Q: What does r2SCAN meta-GGA give for ZrSi2-type TiGe2 (spin-orbit: if heavy)?
A: The logarithmic mean energy of the phonons that couple in r2SCAN, with any correction for spin-orbit coupling is 22.2 meV and the product of λ and the phonons' mean square energy in r2SCAN, with any correction for spin-orbit coupling is 141 meV².

Task: estimate the r2SCAN meta-GGA result for Sc3Zr4Tc16Zn (P3m1) (spin-orbit: if heavy).
Answer: logarithmic mean energy of the phonons that couple in r2SCAN, with any correction for spin-orbit coupling 15.0 meV, London penetration depth without defects in r2SCAN, with any correction for spin-orbit coupling 95 nm, coherence length without defects in r2SCAN, with any correction for spin-orbit coupling 7 nm, spread of the superconducting gap over the Fermi surface in r2SCAN, with any correction for spin-orbit coupling 25 % and product of λ and the phonons' mean square energy in r2SCAN, with any correction for spin-orbit coupling 419 meV²

Q: What does r2SCAN meta-GGA give for Pd3S (Cmcm) (spin-orbit: if heavy)?
A: The logarithmic mean energy of the phonons that couple in r2SCAN, with any correction for spin-orbit coupling is 12.6 meV and the product of λ and the phonons' mean square energy in r2SCAN, with any correction for spin-orbit coupling is 73 meV².